Computed values

Formula; Symmetry; Functional; Result
Al2 Ga1 Ru12; I4/m; SOGGA; "conventional cell volume (Z = 2) 401.5 Å³; volume per atom 13.38 Å³"
C1 N2 Si2 Ti6; C2; DFT (PBEsol); "volume of the conventional unit cell 281.0 Å³; number of formula units Z 2"
delafossite PdCrO2; -; vdW-DF3-opt2; "unit-cell volume (hexagonal axes, 12 atoms) 132.2 Å³; volume per atom 11.02 Å³"
Sc2Ru4GaIn; P4/mmm; r2SCAN meta-GGA; "cell volume 125.4 Å³; number of formula units Z 1"
As1 Cd2 Na2 P1; P-4m2; DFT-LDA; "unit-cell volume 127.3 Å³; number of atoms in the cell 6"
Ge2 Ru1 Ta2; P4/mbm; PET-OMat-S (machine-learned potential); "volume of the conventional unit cell 161.9 Å³; number of atoms in the cell 10; volume per atom 16.19 Å³"
NaI; Fm-3m; MACE-MPA-0 (a learned potential that was trained on PBE), at its own relaxed structure and not DFT's; unit cell volume (Z = 4) 279.0 Å³
ZnNi2O4; I41/a; r2SCAN+U; "volume of the unit cell (Z = 4) 275.2 Å³; volume per atom 9.830 Å³"
Br6 Rb3 V1; P21/c; r2SCAN+U+rVV10; "unit cell volume 700.6 Å³; number of atoms in the cell 20; volume per atom 35.03 Å³"
Ge1 Hf1 O10 W2; Pmm2; DFT (PBE); "cell volume 178.8 Å³; number of formula units Z 1"
Nb6 O1; Pmma; r2SCAN meta-GGA; "cell volume 226.9 Å³; number of formula units Z 2; volume per atom 16.21 Å³"
In4 Pd1; C2/m; PET-OMat-S (machine-learned potential); "cell volume V 241.3 Å³; number of formula units Z 2"
Pb2 S3 Sn2 Te1; Cm; DFT (PBEsol); "cell volume V 421.7 Å³; number of atoms in the cell 16"
Se2 Tl2 Zn1; P-4m2; HSE06+D3; "cell volume 129.0 Å³; number of atoms in the cell 5"
Hf1 Si1 Ta1; Fmmm; MACE-MPA-0 (machine-learned potential); "conventional cell volume 416.1 Å³; number of atoms in the cell 24"
Ba5 O10 Ta2; C2; r2SCAN meta-GGA; "unit cell volume (34 atoms) 557.6 Å³; volume per atom 16.40 Å³"